Simulation summary

## triclinic AgSe2Br6 (P-1)
r²SCAN+rVV10 results
magnetic moment: 0.00 μB/atom

## Ca2LaPt (Cmcm)
DFT-r2SCAN results
magnetic moment: 0.13 μB/atom